Simulation summary

1. YPd2Ge (space group Pnma): r2SCAN shear modulus 45.7 GPa, Young's modulus 122 GPa, Poisson ratio 0.34, density 8.53 g/cm³, hydrostatic bulk modulus 127 GPa, universal anisotropy index 0.21
2. Mo6Os (space group C2/m, #12): r2SCAN shear modulus 114 GPa, Young's modulus 301 GPa
3. Ba2ZnSe3 (space group Pnma, #62): r2SCAN+rVV10 shear modulus 24 GPa, Young's modulus 61 GPa
4. YFe2Si2B (space group P4/mmm, #123): r2SCAN shear modulus 82.4 GPa, Young's modulus 208 GPa, Poisson ratio 0.26, density 5.49 g/cm³, hydrostatic bulk modulus 147 GPa, universal anisotropy index 1.3
5. AgBiOTe (space group P4/nmm, #129): r2SCAN+rVV10 shear modulus 35 GPa, Young's modulus 90 GPa
6. C9H7BrCuN3O2 (space group P-1, #2): r2SCAN+rVV10 shear modulus 9.3 GPa, Young's modulus 24.6 GPa, Poisson ratio 0.32, density 2.36 g/cm³, hydrostatic bulk modulus 16.3 GPa, universal anisotropy index 12
7. C15H24Cl2FeN24O8 (space group R3, #146): r2SCAN+rVV10 shear modulus 4.0 GPa, Young's modulus 11.2 GPa, Poisson ratio 0.38, density 1.87 g/cm³, hydrostatic bulk modulus 15.1 GPa, universal anisotropy index 1.3
8. W31Ga (space group Fm-3m, #225): r2SCAN shear modulus 154 GPa, Young's modulus 397 GPa
9. Ti2AgZn (space group P4mm, #99): r2SCAN shear modulus 49.9 GPa, Young's modulus 131 GPa, Poisson ratio 0.31, density 6.86 g/cm³, hydrostatic bulk modulus 117 GPa, universal anisotropy index 2.4
10. InSb2S4Cl (space group C2/m, #12): r2SCAN+rVV10 shear modulus 18.6 GPa, Young's modulus 47.5 GPa, Poisson ratio 0.27, density 4.45 g/cm³, hydrostatic bulk modulus 32.4 GPa, universal anisotropy index 2.7
11. La3Mg3Pd2Pt (space group P-62m, #189): r2SCAN shear modulus 21.7 GPa, Young's modulus 58.8 GPa, Poisson ratio 0.35, density 6.94 g/cm³, hydrostatic bulk modulus 65.8 GPa, universal anisotropy index 0.39
12. Ti2ZnN MAX phase: r2SCAN shear modulus 103 GPa, Young's modulus 252 GPa, Poisson ratio 0.23, density 5.59 g/cm³, hydrostatic bulk modulus 153 GPa, universal anisotropy index 0.10
13. MoSi2-type FeAl2 (space group I4/mmm): r2SCAN shear modulus 120 GPa, Young's modulus 274 GPa
14. Sc3PdZn8 (space group R3m, #160): r2SCAN shear modulus 57.7 GPa, Young's modulus 145 GPa, Poisson ratio 0.26, density 6.72 g/cm³, hydrostatic bulk modulus 99.4 GPa, universal anisotropy index 0.03
15. Ca2Co3As4 (space group P-4m2, #115): r2SCAN shear modulus 55.5 GPa, Young's modulus 138 GPa, Poisson ratio 0.24, density 5.88 g/cm³, hydrostatic bulk modulus 88.8 GPa, universal anisotropy index 0.21
16. CaFe2PN (space group Cmcm, #63): r2SCAN shear modulus 87.1 GPa, Young's modulus 210 GPa, Poisson ratio 0.21, density 4.92 g/cm³, hydrostatic bulk modulus 118 GPa, universal anisotropy index 0.13